DFT results

Nb16InPbSi6C8 [P-62m]; DFT (r2SCAN); unit cell volume (96 atoms): 1390 Å³